Computed values

| formula | space group | functional | result |
|---|---|---|---|
| pyrochlore Mn₂Sb₂O₇ | - | r2SCAN | unit cell volume (88 atoms) 1050 Å³ |
| Ag₂RbKO₄ | Amm2 | LDA | unit cell volume 292.5 Å³; number of formula units Z 2 |
| GaAuHf | P-6m2 | PBE | unit cell volume (6 atoms) 109.7 Å³ |
| Cs2ZrI2Cl4 | I4/mmm | r2SCAN+rVV10 | unit cell volume (18 atoms) 633.8 Å³; volume per atom 35.21 Å³ |
| RhLaPF | P4/nmm | r2SCAN | unit cell volume (Z = 2) 135.0 Å³; volume per atom 16.87 Å³ |
| Ba2SeTe | Pmmn | HSE06 | unit cell volume 320.6 Å³; number of atoms in the cell 8 |
| C₉H₁₂N₆OS | P-1 | r2SCAN+rVV10 | unit cell volume (Z = 2) 543.5 Å³ |
| ScGaO3 | C2/c | MACE-MPA-0 (machine-learned potential) | unit cell volume (Z = 8) 484.6 Å³ |